formula  space group  theory  result
Na8Fe5O10  Cm  PBE+U  volume of the conventional unit cell (46 atoms) 657.3 Å³; volume per atom 14.29 Å³
Mg1 Se2  Pnnm  r2SCAN+rVV10  volume of the conventional unit cell 137.0 Å³; number of formula units Z 2
VRuAs  F-43m  PBEsol  volume of the conventional unit cell (12 atoms) 187.5 Å³
Al3 As2 Sb1  Cm  r2SCAN  volume of the conventional unit cell 598.6 Å³; number of atoms in the cell 24; volume per atom 24.94 Å³
Al2 Cu4 Nb1 Ti1  P4/mmm  r2SCAN  volume of the conventional unit cell 219.0 Å³; number of formula units Z 2
Ga1 Ge1 Te2 Zr2  P4̄m2  r2SCAN+rVV10  volume of the conventional unit cell 129.2 Å³; number of formula units Z 1
Al1 B5 P6  P6̄m2  PET-OMAD-S+D3(BJ) (machine-learned potential)  volume of the conventional unit cell (12 atoms) 197.1 Å³; volume per atom 16.42 Å³
F6 Ge1 Li1 Na1  R3  r2SCANh  volume of the conventional unit cell (hexagonal axes, Z = 3) 331.8 Å³; volume per atom 12.29 Å³
Hf1 Lu1  P6̄m2  PET-OMat-S (machine-learned potential)  volume of the conventional unit cell (Z = 1) 50.42 Å³; volume per atom 25.21 Å³
Ag1 In1  C2/m  r2SCAN  volume of the conventional unit cell 83.80 Å³; number of atoms in the cell 4; volume per atom 20.95 Å³
Mg2In8Ga  P4/mmm  r2SCAN  volume of the conventional unit cell (Z = 1) 270.8 Å³
Fr1 H1 I4  P1̄  r2SCAN+rVV10  volume of the conventional unit cell (12 atoms) 491.9 Å³